Mg2Co3Zn intermetallic [R-3m] | r2SCAN with spin–orbit coupling | orbital moment μ_L of Co for spins parallel to the c axis 0.083 μ_B | local orbital moment on Co for spin quantisation along the a axis 0.062 μ_B
2H-AlN, C atom occupying a N lattice site | hybrid DFT (HSE06) (remark: C_N(+5) may not be converged; shallow levels aren't counted) | highest stable charge state q_max 5 e
monoclinic ZrO2 [P21/c], Ge on Zr's site next to Si on Zr's site | hybrid DFT (HSE06) (remark: a level of Ge_Zr–Si_Zr may be missing) | M_tot (q = +1) 1 μ_B | M_tot (q = 0) 0 μ_B | M_tot (q = -2) 0 μ_B
coesite (SiO2), CB electrons | HSE06 with spin–orbit coupling | peak relaxation-time-normalized power factor at room temperature 2.8 ×10¹⁰ W/(m K² s) | peak relaxation-time-normalized power factor at 600 K 8.0 ×10¹⁰ W/(m K² s) | peak relaxation-time-normalized power factor at 900 K 14 ×10¹⁰ W/(m K² s)
Au3SnP7 (gold tin phosphide) [P2_1/m] | DFT (r2SCAN) | density 7.19 g/cm^3 | formation energy with respect to competing phases -9 meV/atom | cohesive energy E_c 3.52 eV per atom
hexagonal Li3Sb [P63/mmc], +1.2% biaxial strain in the (0001) plane | rSCAN | E(ε) − E(0) 1.329 meV/atom | direction-averaged in-plane stress σ_ip (positive for tension) 1.014 GPa
Y4RhTe2Se [P2/m] | r2SCAN+rVV10 | G-modulus 35.1 GPa | E-modulus 89.7 GPa | negative ratio of transverse to axial strain 0.28 | density 6.18 g/cm^3 | bulk modulus −V(∂P/∂V) 67.5 GPa | universal anisotropy factor A_U 0.72
KN3H [P1] | hybrid DFT (HSE06) | formation enthalpy -0.13 eV per atom